Computed values

Compound & Space group & Functional & Remark & Total-energy difference E − E_F-43m [meV per atom] \\
\hline
ZrAuIn & P6_3/mmc, no. 194 & HSE06 & doubtful: it includes the strain energy of another functional's geometry & 91.59 \\